DFT results

[r2SCAN] BaGe3O9Sn in P-6c2, No. 188: heat of formation = -2.09 eV atom⁻¹
[r2SCAN] rhodium dihydride in R-3m, No. 166: heat of formation = 0.04 eV atom⁻¹
[r2SCAN+D4] AuClTe2 in Cmcm, No. 63: heat of formation = -0.23 eV atom⁻¹
[r2SCAN+rVV10] As4HgZn in F222, No. 22: heat of formation = -0.04 eV atom⁻¹
[r2SCAN+rVV10] F12K2Ra2V3 in R-3m, No. 166: heat of formation = -3.44 eV atom⁻¹
[r2SCAN+D4] lutetium bromide in P6_3/mmc, No. 194: heat of formation = -1.93 eV atom⁻¹
[PBEsol] GaN4SbZn2 in I-4, No. 82: heat of formation = -0.11 eV atom⁻¹
[PBEsol] BaInSn4 in P6/mmm, No. 191: heat of formation = -0.34 eV atom⁻¹
[PBE] yttrium borate in Pnma, No. 62: heat of formation = -3.05 eV atom⁻¹
[r2SCAN] NaNb2RbS4 in P-3m1, No. 164: heat of formation = -1.38 eV atom⁻¹
[r2SCAN] Si2TaTi in P4/mmm, No. 123: heat of formation = -0.30 eV atom⁻¹
[r2SCAN+U] manganese dioxide in I4_1/amd, No. 141: heat of formation = -1.74 eV atom⁻¹; vs lab value: MnO2 (phase not stated): formation enthalpy -520.1 kJ/mol, or -1.797 eV/atom (298 K)
[PBE] FMo2S in P-6m2, No. 187: heat of formation = -0.61 eV atom⁻¹
[r2SCAN] HgIn4Ni in Cmmm, No. 65: heat of formation = -0.07 eV atom⁻¹
[r2SCAN+U] CdF6FeRb2 in Immm, No. 71: heat of formation = -2.75 eV atom⁻¹
[PBEsol] inverse perovskite CInTi3: heat of formation = -0.63 eV atom⁻¹